Computed values

Calculations on a (010)-oriented surface of PrGeBi in Cmcm with r2SCAN (remark: on the Pr side of (010), next to Ge and Pr) yield a r²SCAN barrier height Eb for dissociative chemisorption of gaseous N2 of 1.29 eV and a DFT-r2SCAN energy of side-by-side N2 dissociation products of -0.52 eV.